Simulation summary

## KNa₂YCl₆ (space group #146)
HSE06 results
calculated band-gap energy: 6.8 eV

## TiPtAl (space group #194)
PBEsol+DMFT results
largest lasting magnetic moment of any d shell in the paramagnetic regime: 0.255 μB
instantaneous d-shell moment (maximum over sites): 1.621 μB
m*/m_band: 1.207

## MgZrPdAu (space group F-43m)
r²SCAN results
number of electrons in occupied 4d states per Zr atom: 3.2
occupied Zr 4d band centre relative to EF: -2.55 eV
number of electrons in occupied 4d states per Pd atom: 9.4
occupied Pd 4d band centre relative to EF: -3.33 eV
number of electrons in occupied 5d states per Au atom: 9.6
occupied Au 5d band centre relative to EF: -5.42 eV

## 2H-WS2 (space group P63/mmc), Cl on S's site next to a vacancy of W
HSE06 results
total magnetization for charge state q = 0: 1 μB
total magnetization for charge state q = -2: 1 μB

## crystalline IrZn deposited on a-Al₂O₃, interfacial oxygen 4.5 nm⁻²
r2SCAN with HSE06 band edges results
remark: a learned potential made the glass; doubtful
barrier height ΦBp: 2.931 eV

## LiMn₃(HSeO₃)₆(SeO₃)₂ (space group #148)
r2SCAN+U results
B/G: 1.58
longitudinal sound velocity: 4.31 km/s
transverse sound velocity: 2.53 km/s
average elastic wave velocity vm: 2.80 km/s
Debye temperature (ΘD): 357 K
minimum lattice thermal conductivity κ_min: 0.96 W/m·K

## cryolite-type sodium aluminum hexahydride, holes
HSE06 + SOC results
peak relaxation-time-normalized power factor at 300 K: 6.9 ×10¹⁰ W/(m K² s)
peak relaxation-time-normalized power factor at 600 K: 17 ×10¹⁰ W/(m K² s)
peak relaxation-time-normalized power factor at 900 K: 24 ×10¹⁰ W/(m K² s)

## GaAl3Sb4 (space group P-43m)
r²SCAN results
electron-phonon contribution to the band gap temperature coefficient at 300 K (fixed lattice): -0.27 meV/K
explicit (electron-phonon) part of the zero-point shift of Eg: -36 meV
phonon-induced band gap shift at 300 K (fixed lattice, including zero-point motion): -97 meV

## Hf2ZrRh3 (space group P-3m1)
r²SCAN results
mean Bader charge on hafnium atoms: 1.62 e
mean Bader charge on zirconium atoms: 1.55 e
mean Bader charge on rhodium atoms: -1.59 e

## MgBeZn₂Se₄ (space group #40)
HSE06 results
atomic volume: 22 A^3/atom

## Co2(SeO3)F2 (space group Pnma), (001) surface, ending in Se over 2 O (out of O2F2), 2 F (out of O2F2), O and 4 Co, from the bulk band edges
r2SCAN+U results
E_vac − E_CBM: 3.1 eV

## Hf₃O₃N₂ (space group #8), C on the O site, position 2a, x/a = 0.11, y/b = 0, z/c = 0.18
r2SCAN with HSE06 band edges results
remark: further charges may be stable
emission FWHM at 300 K for electron capture in charge state +4: 0.56 eV

## BaAu₂GeTe₂S₂ (space group #5)
r2SCAN+rVV10 and r2SCAN results
frequency of the most intense IR-active phonon: 358 1/cm
maximum IR mode intensity: 349 km/mol
total IR intensity: 1301 km/mol
frequency of the highest polar LO mode: 370 1/cm

## amorphous tantalum-nickel-silicon (76 at.% Ta, 12 at.% Ni and 12 at.% Si)
r²SCAN results
remark: a learned potential made the glass
phonon heat capacity Cv(500 K) in the harmonic approximation: 0.165 J g⁻¹ K⁻¹
phonon heat capacity Cv(600 K) in the harmonic approximation: 0.166 J g⁻¹ K⁻¹

## Sn₂Se₃ (tin sesquiselenide) (space group #164)
PBEsol + SOC results
superconducting gap parameter Δ: 0.42 meV
relative variation of the superconducting energy gap Δ: 63 %
London penetration depth λL: 77 nm
ξ: 160 nm
phonon-enhanced Sommerfeld coefficient: 7.2 mJ/(K² mol of formula units)
N(EF) for both spins: 0.35 per eV per atom

## LiTl₃Zr₃S₈ (space group #166)
r²SCAN results
hole effective mass mh* in the (001) plane: 1.1 m0
hole effective mass along c: 0.18 m0

## Ba₂AgIn₃Ga₄ (space group #115)
r²SCAN results
number of electrons in occupied 5p states per Ba atom: 5.9
occupied Ba 5p band centre relative to EF: -13.77 eV
number of electrons in occupied 4d states per Ag atom: 9.8
occupied Ag 4d band centre relative to EF: -4.79 eV
number of electrons in occupied 5s states per In atom: 1.1
occupied In 5s band centre relative to EF: -5.89 eV

## ScAlCO (space group P63mc), O vacancy, in the growth that favours it most
r2SCAN with HSE06 band edges results
remark: further charges may be stable
defect formation energy ΔHD,q (q = +1, EF = EV): -0.06 eV
defect formation energy ΔHD,q (q = 0, EF = EV): 0.69 eV
defect formation energy ΔHD,q (q = -1, EF = EV): 3.00 eV

## La₂RhIr₃Sb₄ (space group #115), 121Sb Mössbauer spectroscopy
r²SCAN results
mean IS (vs. InSb): 2.26 mm/s

## parakeldyshite (Na₂ZrSi₂O₇) (space group #2)
r²SCAN results
electron effective mass for density of states calculations: 0.75 m0
effective DOS Nc (T = 300 K): 1.6e+19 cm^-3
energy distance from the lowest conduction band to the next: 0.18 eV
hole effective mass: 3.7 m0
hole density-of-states effective mass: 4.4 m0
NV (300 K): 2.3e+20 cm^-3

## SiSe₂ (silicon diselenide) (space group #14)
r2SCAN+rVV10 results
convex hull distance ΔE_hull: 0.0 meV atom⁻¹
cohesion energy: 3.91 eV atom⁻¹
mass per unit volume: 3.87 g/cm³
measured: SiSe2 (Ibam): density 3.65 g/cm³; SiSe2 (phase not stated): cohesive energy 3.61 eV per atom (heats of formation)

## (110)-oriented fluorite calcium fluoride surface, terminated by a half-occupied layer of CaF₂, with CaF₂ beneath
r²SCAN results
position of filled surface states above the valence band edge: 0.18 eV
isotropic part of the surface stress tensor (positive for tension): 0.9 N/m

## Y₅MgAg₆ (space group #71)
r²SCAN results
ε2^inter(3 eV): 6.9
ε2^inter(5 eV): 5.3

## Zr2TiHfO8 (space group Imm2)
r²SCAN results
atomic volume: 12 A^3/atom